- ZnS (space group P3m1): r2SCAN electron density of states mass 0.20 m_e, effective density of conduction states at 300 K 2.2e+18 per cm³, distance to the next conduction band 0.01 eV, hole mass 1.3 m_e, hole density of states mass 1.9 m_e, effective density of valence states at 300 K 6.5e+19 per cm³ [experiment: ZnS (phase not stated): hole mass 0.57 m_e (weighted average)]
- ZnNa2Si2O6 (space group C2/c): r2SCAN electron density of states mass 0.48 m_e, effective density of conduction states at 300 K 8.3e+18 per cm³, distance to the next conduction band 1.56 eV, hole mass 2.6 m_e, hole density of states mass 3.0 m_e, effective density of valence states at 300 K 1.3e+20 per cm³
- calcium hexaaluminate (space group P6_3/mmc): r2SCAN electron density of states mass 0.45 m_e, effective density of conduction states at 300 K 7.6e+18 per cm³, distance to the next conduction band 0.08 eV, hole mass 1.8 m_e, hole density of states mass 2.6 m_e, effective density of valence states at 300 K 1.1e+20 per cm³
- Tl3La2DySe6 (space group C2/m): r2SCAN+rVV10 electron density of states mass 1.8 m_e, effective density of conduction states at 300 K 5.9e+19 per cm³, distance to the next conduction band 0.20 eV, hole mass 0.34 m_e, hole density of states mass 0.35 m_e, effective density of valence states at 300 K 5.2e+18 per cm³
- Rb2OsBr2Cl4 (space group Fmmm): r2SCAN+rVV10 electron density of states mass 8.4 m_e, effective density of conduction states at 300 K 6.1e+20 per cm³, distance to the next conduction band of its spin 0.01 eV, hole mass 2.2 m_e, hole density of states mass 3.3 m_e, effective density of valence states at 300 K 1.5e+20 per cm³
- Np3LiRb2O12 (space group R-3m): r2SCAN electron density of states mass 22 m_e, effective density of conduction states at 300 K 2.6e+21 per cm³, distance to the next conduction band 0.00 eV, hole mass 4.2 m_e, hole density of states mass 4.3 m_e, effective density of valence states at 300 K 2.2e+20 per cm³
- Pb2Cu10O16Se4Cl7 (space group Cm): r2SCAN+rVV10 electron density of states mass 2.8 m_e, effective density of conduction states at 300 K 1.2e+20 per cm³, distance to the next conduction band of its spin 0.09 eV, distance to the conduction bottom of the other spin 0.13 eV, hole mass 4.0 m_e, hole density of states mass 3.9 m_e
- C11H10N2 (space group P-1): r2SCAN+rVV10 electron density of states mass 6.7 m_e, effective density of conduction states at 300 K 4.4e+20 per cm³, distance to the next conduction band 0.13 eV, hole mass 4.2 m_e, hole density of states mass 7.8 m_e, effective density of valence states at 300 K 5.5e+20 per cm³
- U2ZnBa3O9 (space group P-3m1): r2SCAN+U electron density of states mass 8.2 m_e, effective density of conduction states at 300 K 5.9e+20 per cm³, distance to the next conduction band of its spin 0.00 eV, hole density of states mass 32 m_e, effective density of valence states at 300 K 4.5e+21 per cm³, distance to the next valence band of its spin 0.77 eV
- CrCuBaF7 (space group Cc): r2SCAN+U electron density of states mass 8.0 m_e, effective density of conduction states at 300 K 5.6e+20 per cm³, distance to the next conduction band of its spin 0.10 eV, distance to the conduction bottom of the other spin 2.60 eV, hole mass 13 m_e, hole density of states mass 11 m_e
- GeOSe (space group P-4): r2SCAN electron density of states mass 0.38 m_e, effective density of conduction states at 300 K 5.8e+18 per cm³, distance to the next conduction band 0.48 eV, hole mass 1.2 m_e, hole density of states mass 4.3 m_e, effective density of valence states at 300 K 2.2e+20 per cm³
- AuAg3F6 (space group P2_1/c): r2SCAN electron density of states mass 2.4 m_e, effective density of conduction states at 300 K 9.3e+19 per cm³, distance to the next conduction band 0.10 eV, hole mass 6.6 m_e, hole density of states mass 8.5 m_e, effective density of valence states at 300 K 6.3e+20 per cm³